First-principles data

Formula & Symmetry & Theory & Remark & Result \\
\hline
In$_{2}$BaSiSeS$_{5}$ & P3$_{1}$, trigonal & HSE06+D3 & - & net magnetic moment 0.00 μB/formula unit \\
D03 GaFe$_{3}$ & - & AM05 & - & total spin moment 5.91 μB/formula unit \\
YbIBr & P3m1 & r²SCAN+rVV10 & - & total magnetic moment per formula unit 0.00 μB \\
Sr$_{4}$SiSe$_{2}$ & I-42d, tetragonal & DFT (r2SCAN) & - & magnetic moment 0.00 μB/formula unit \\
SrLi$_{4}$P$_{2}$ & R-3m, rhombohedral & LAK & - & magnetic moment 0.00 μB/formula unit \\
VSn$_{2}$SSe$_{5}$ & P3m1, trigonal & rev-vdW-DF2 & another spin order may be lower & net moment 1.14 μB/formula unit \\
Zr2CdC & P63/mmc & DFT (r2SCAN) & - & total spin moment 0.00 μB/formula unit \\
Hg7BeSe8 & P-42m & r²SCAN+rVV10 & - & net magnetic moment 0.00 μB per formula unit \\
CaFeCrO4 & Imma & DFT (PBE) & - & magnetic moment 2.00 μB/formula unit \\
Mg$_{4}$AcCa$_{2}$Ge$_{4}$ & Immm, orthorhombic & DFT (r2SCAN) & - & magnetic moment per formula unit 0.00 μB \\
SnCu$_{2}$F$_{6}$ & P-31m, trigonal & DFT (PBEsol) & - & total spin moment 0.00 μB per formula unit \\
Ba2WO2N2 & C2/m & DFT (r2SCAN) & - & total spin moment 0.00 μB per formula unit \\
MoTi$_{2}$B$_{2}$ & Cmmm, orthorhombic & DFT (r2SCAN) & - & net moment per formula unit 0.00 μB \\
BaCs$_{2}$Br$_{4}$ & Cc, monoclinic & r²SCAN+rVV10 & - & total magnetic moment 0.00 μB per formula unit \\
PdCdK$_{2}$F$_{6}$ & Fm-3m, cubic & DFT (r2SCAN) & - & net magnetic moment per f.u. 0.00 Bohr magnetons \\
RuCuAg$_{2}$ & I-4m2, tetragonal & DFT (PBEsol) & another spin order may be lower & total magnetic moment per formula unit 1.18 μB \\